First-principles data

formula & space group & system & theory & remark & result \\
\hline
magnesium mercury zinc oxide MgHgZn₂O₄ & Pmm2 & - & DFT (r2SCAN) & without LO-TO splitting & ω_max(Γ) 562 cm⁻¹ \\
strontium copper gallium nitride SrCuGaN & P4/nmm & - & DFT-PBEsol & - & polycrystalline shear modulus in the Voigt-Reuss-Hill approximation 36.20 GPa; aggregate Young's modulus Y (VRH) 95.06 GPa; elastic stiffness coefficient c11 119.3 GPa; elastic stiffness coefficient c12 60.14 GPa; elastic stiffness coefficient c13 63.30 GPa; elastic stiffness coefficient c33 158.6 GPa \\
barium silver chromium telluride BaAgCrTe₃ & P2₁/m & - & r2SCAN+rVV10 & - & net magnetization 0.00 Bohr magnetons per atom \\
CsSbF4 & Pbam & F vacancy, site 4g at 0.11 0.72 0 & r2SCAN with HSE06 band edges & - & ZPL position for hole capture by a center of charge 0 3.82 eV; relaxation energy for hole capture in charge state 0 2.70 eV; mean phonon energy ħω for hole capture at q = 0 25 meV; lower-bound estimate of the Huang–Rhys parameter S for hole trapping in charge state 0 109.3; classical barrier height Eb for nonradiative h⁺ capture at q = 0 0.12 eV; luminescence band maximum for radiative capture of a hole by the defect with charge 0 1.12 eV \\
Al2IrO6 & P42/mnm & (110) surface & DFT (r2SCAN) & - & work function 6.92 eV \\
monoclinic Ga₂S₃ & - & - & DFT (r2SCAN) & - & conduction-band effective mass 0.30 m0 \\
yttrium rhenium boride YRe₄B₄ & P4₂/nmc & - & DFT (r2SCAN) & - & maximum ρλ over the transport axes 34.8 ×10⁻¹⁶ Ω m² \\
lithium thallium bismuth bromide Li₂TlBiBr₆ & R3̄ & - & r2SCAN shifted to the HSE06 gap + spin-orbit coupling & - & computed E_onset − Eg 0.05 eV; direct absorption onset at α = 10 μm⁻¹ 3.04 eV; α_direct at λ = 589 nm 0.00 per μm; theoretical maximum power conversion efficiency of a 0.5 μm thick solar cell from direct absorption 12.3 % \\
hexagonal MgB₂ & - & Zr_Mg center, 12.5% Zr & hybrid DFT (HSE06) & - & electronic DOS in a window of about ±0.4 eV centered on the Fermi energy 0.155 states/eV per atom \\
ZnAs2 & P21/c & (001) surface, 3.9 Å film & DFT-PBEsol & - & surface energy γ 0.54 J/m² \\
LiFeH₂P₂O₆ & I4̄2d & - & hybrid DFT (HSE06) & - & maximum magnitude of the atomic-sphere moment μ(Fe) 4.10 μB \\
LiCmSe₂ & I4₁/amd & - & DFT (r2SCAN) & - & ΔHf -1.84 eV atom⁻¹ \\
intermetallic CaIrPtGa₂ & P4/nmm & - & DFT (r2SCAN) & - & density of states at the Fermi level 0.37 per eV per atom \\
SrPtIn6 & P4/mmm & (001) surface, ending in Sr over In & DFT (r2SCAN) & - & work function 2.61 eV \\
C14H18MgO & C2/c & - & r2SCAN+rVV10 & - & electron density-of-states effective mass 3.6 m0; conduction band effective density of states Nc at 300 K 1.7e+20 cm^-3; energy of the next conduction band above the lowest one 0.12 eV; effective mass of holes 19 m0; hole density-of-states effective mass 15 m0; 300 K effective density of valence-band states NV 1.5e+21 cm^-3 \\
lead cadmium sulfide PbCd₃S₄ & Cm & - & DFT (r2SCAN) & - & min. optical phonon freq. at Γ (imag. as negative) 32.96 cm⁻¹ \\